Ga2Al2B2Sb5P (space group C2) by GGA-PBEsol → shear modulus (VRH average) 37.19 GPa, Young's modulus (Voigt–Reuss–Hill average) 94.35 GPa, largest normal-mode wavenumber at the simulation cell's Brillouin-zone center 531.9 1/cm, GaAlBP₃–GaAlBSb₃ mixing energy (Imm2 endmembers as reference) 49.15 meV/atom, VRH Poisson's ratio 0.268, Vickers hardness (empirical model) 5.616 GPa
Se (10-10) (P3₁21)/Bi₂O₂Se (112) (I4/mmm) by r²SCAN+rVV10 with HSE06 band edges → band offset VBM(Se) − VBM(Bi₂O₂Se) 0.0174 eV, band offset CBM(Se) − CBM(Bi₂O₂Se) 0.644 eV
Ca2GeTe4 (space group Pnma) by r²SCAN+rVV10 → n-type DOS effective mass 1.1 m_0, N_C (300 K) 2.8e+19 cm⁻³, energy of the next conduction band above the lowest one 0.13 eV, hole effective mass 0.86 m_0, m_dh* 1.4 m_0, hole effective density of states (Nv) at room temperature 4e+19 cm⁻³
As₂Se₂S (space group C2/m, No. 12) by r²SCAN+rVV10 → elastic stiffness constant C11 26.6 GPa, elastic stiffness constant C12 14.5 GPa, elastic stiffness constant C13 8.8 GPa, elastic stiffness constant C22 106 GPa, elastic stiffness constant C23 15.2 GPa, elastic stiffness constant C33 25.4 GPa
Si₃₉C₄₁ (space group Cm, No. 8) by HSE06 → V/N 10 Å³/atom
Ru₅Ta₄Ge (space group P4/mmm, No. 123) by r²SCAN → per-atom electron population of the occupied Ta(5d) states 3.8, E_F-referenced center of mass of the occupied Ta 5d partial DOS -3.45 eV, per-atom electron population of the occupied Ru(4d) states 7.3, E_F-referenced center of mass of the occupied Ru 4d partial DOS -3.35 eV, per-atom electron population of the occupied Ge(4s) states 1.3, E_F-referenced center of mass of the occupied Ge 4s partial DOS -10.29 eV
NiCu6Ge (space group P-6m2) by MS1 → V/N 12 Å³/atom
BaTe₂F₁₀ (space group C2/c, No. 15), point defect V_F, site 8f at 0.17 0.1 0.46, in the growth that favours it most by r²SCAN+rVV10 with HSE06 band edges (remark: further charges may be stable) → defect formation energy E^f for a mid-gap Fermi level 1.00 eV
ordered W₀.₅Mo₀.₅ (space group Fd-3m, No. 227), isolated Si solute atom by r²SCAN (remark: it replaces W) → ΔH_sol at saturation 1.23 eV, volume change -3.6 Å³ per solute atom
V₂NaSe₃S (space group Pm, No. 6) by r²SCAN → V/N 22 Å³/atom
InP/Hg₀.₂₅Cd₀.₇₅S₀.₈₁₂₅Te₀.₁₈₇₅ heterostructure grown on InP(110) by HSE06+SOC → band offset VBM(InP) − VBM(Hg₀.₂₅Cd₀.₇₅S₀.₈₁₂₅Te₀.₁₈₇₅) 0.184 eV, calculated bandgap of InP 1.38 eV, calculated bandgap of Hg₀.₂₅Cd₀.₇₅S₀.₈₁₂₅Te₀.₁₈₇₅ 1.19 eV
Ga₂V₅Si (space group I4/mcm, No. 140) by r²SCAN → per-atom electron population of the occupied V(3d) states 4.0, E_F-referenced center of mass of the occupied V 3d partial DOS -1.70 eV, per-atom electron population of the occupied Ga(4s) states 1.1, E_F-referenced center of mass of the occupied Ga 4s partial DOS -7.20 eV, per-atom electron population of the occupied Ga(4p) states 2.5, E_F-referenced center of mass of the occupied Ga 4p partial DOS -3.25 eV
C₈H₁₆LiNO (space group P-1, No. 2) by r²SCAN+rVV10 → ΔE_f -0.2 eV per atom
NbFe2B2 (space group I4/mmm) by r²SCAN → G 150 GPa, tensile modulus 374 GPa, Poisson ratio 0.24, density ρ 7.47 g/cm3, bulk modulus 242 GPa, universal anisotropy index (5G_V/G_R + K_V/K_R − 6) 1.4
In₀.₈₇₅Al₀.₁₂₅As₀.₁₈₇₅P₀.₈₁₂₅/In₀.₁₂₅Al₀.₁₂₅Ga₀.₇₅As heterostructure grown on InP(001) by HSE06+SOC → band offset CBM(In₀.₁₂₅Al₀.₁₂₅Ga₀.₇₅As) − CBM(In₀.₈₇₅Al₀.₁₂₅As₀.₁₈₇₅P₀.₈₁₂₅) -0.149 eV, band offset VBM(In₀.₈₇₅Al₀.₁₂₅As₀.₁₈₇₅P₀.₈₁₂₅) − VBM(In₀.₁₂₅Al₀.₁₂₅Ga₀.₇₅As) -0.455 eV, calculated bandgap of In₀.₈₇₅Al₀.₁₂₅As₀.₁₈₇₅P₀.₈₁₂₅ 1.407 eV, calculated bandgap of In₀.₁₂₅Al₀.₁₂₅Ga₀.₇₅As 0.803 eV
MgC2O4·2H2O (space group Fddd) by r²SCAN+rVV10 → principal EFG component V_zz at the Mg site 1.28 ×10²¹ V/m², asymmetry parameter of the electric field gradient at Mg 0.21, unsigned quadrupole coupling constant (QCC) of Mg 6.14 MHz, highest pure quadrupole resonance frequency of magnesium 1.83 MHz, principal EFG component V_zz at the H site 3.50 ×10²¹ V/m², asymmetry parameter of the electric field gradient at H 0.13
Zn4MnO5 (space group P3m1), at 300 K by r²SCAN+U → κ_lat 25 W m⁻¹ K⁻¹, monoisotopic lattice thermal conductivity 27 W m⁻¹ K⁻¹, lattice contribution to the thermal conductivity with 100 nm grains 14 W m⁻¹ K⁻¹, phonon thermal diffusivity D_ph 9.1 mm²/s, ρc_v 2.76 MJ/(m³ K), anharmonic phonon linewidth as a percentage of phonon frequency (weighted by heat capacity) 0.85
W₂Gd₂O₇ (space group I4₁/a, No. 88) by r²SCAN+U → electron effective mass m* 1.70 m_0
PtCaSb (space group Pnma, No. 62) by r²SCAN → density of states at the Fermi level with spin-orbit coupling 0.42 per eV per atom
Ag₂SrP₄O₁₂ (space group P4/nbm, No. 125) by r²SCAN → per-atom electron population of the occupied Ag(4d) states 9.9, VBM-referenced center of mass of the occupied Ag 4d partial DOS -1.36 eV, per-atom electron population of the occupied P(3p) states 1.1, VBM-referenced center of mass of the occupied P 3p partial DOS -6.93 eV, per-atom electron population of the occupied O(2p) states 4.9, VBM-referenced center of mass of the occupied O 2p partial DOS -4.34 eV
InCoBa₂O₅ (space group P2₁, No. 4) by r²SCAN+U → V/N 16 Å³/atom
CsAlS2 (space group C2/c), -2.25% uniaxial strain along [010], other dimensions held by GGA-PBEsol → orientationally averaged effective hole mass (harmonic average) 1.849 m_0, E(ε) − E(0) 1.368 meV/atom, uniaxial tensile stress (negative in compression) -0.602 GPa
Ir₂MnHf (space group P4/mmm, No. 123) by r²SCAN → ΔE_f -0.8 eV per atom
Lu₃O₄Br (space group Cmcm, No. 63) by r²SCAN shifted to the HSE06 gap → long-wavelength limit of the optical refractive index n_∞ 1.96, high-frequency dielectric constant 3.83, n at 589 nm 1.99, double refraction at long wavelengths 0.014, optical anisotropy Δn (589 nm) 0.016, ν_d 45
MnCo3Ru2 (space group Amm2) by GGA-PBEsol → calculated band gap E_g 0.0 eV
Na2SeF6 (space group P-31m) by r²SCAN → principal EFG component V_zz at the Na site -0.058 ×10²¹ V/m², asymmetry parameter of the electric field gradient at Na 0.00, unsigned quadrupole coupling constant (QCC) of Na 0.147 MHz, highest pure quadrupole resonance frequency of sodium 0.074 MHz, principal EFG component V_zz at the Se site -0.51 ×10²¹ V/m², asymmetry parameter of the electric field gradient at Se 0.00
Ga₄AuAg₃La₂ (space group P-4m2, No. 115) by r²SCAN → lightness in the CIE L*a*b* color space 80, a* -1, b* (CIELAB color) 11, metric chroma C*_ab 11
Pd₃SeS₅ (space group R3, No. 146) by rMGGAC → calculated band gap E_g 0.0 eV
PdAu (space group Pmmn, No. 59), on the lattice of AuCu by vdW-DF3-opt1 → calculated band gap E_g 0.0 eV
CdCu₇ (space group Fm-3m, No. 225), on the lattice of Cu7In by r²SCAN → mean distance to the closest neighbouring atom 2.618 Å, Cd-site bond length averaged over the 12 nearest neighbours 2.618 Å
CoRh5Ir2 (space group I4/mmm) by r²SCAN → net magnetic moment μ 0.0 μ_B/atom
C₁₄H₁₃NO₆Zn (space group P-1, No. 2) by r²SCAN+rVV10 → electron effective mass m* 7.10 m_0